Compound & Symmetry & Method & Result \\
\hline
orthorhombic calcium cobalt oxide (Ca2CoO3) & Immm, No. 71 & PBEsol & volume of the conventional unit cell 142.5 Å³; number of formula units Z 2; volume per atom 11.88 Å³ \\
orthorhombic CsAuSiP2 & Cmme, No. 67 & r2SCAN & volume of the conventional unit cell 543.2 Å³; number of atoms in the cell 20 \\
tetragonal intermetallic SrZn11 & I4_1/amd, No. 141 & r2SCAN & volume of the conventional unit cell 763.2 Å³; number of atoms in the cell 48 \\
β-cristobalite AlPO4 & F-43m, No. 216 & OFR2 & volume of the conventional unit cell (Z = 4) 423.3 Å³ \\
rhombohedral rubidium bismuth indium chloride (RbBiIn2Cl6) & R3, No. 146 & SevenNet-l3i5 (machine-learned potential) & volume of the conventional unit cell (hexagonal axes, Z = 3) 1124 Å³ \\
monoclinic rubidium tin hydride (RbSnH) & P2_1/m, No. 11 & PBEsol+SOC & volume of the conventional unit cell (Z = 2) 175.8 Å³ \\
Mn2SSe & P3m1 & PBEsol & volume of the conventional unit cell 183.6 Å³; number of atoms in the cell 8; volume per atom 22.95 Å³ \\
tetragonal intermetallic ZrIr4Zn2Ga & P4/mmm, No. 123 & r2SCAN & volume of the conventional unit cell 116.8 Å³; number of atoms in the cell 8 \\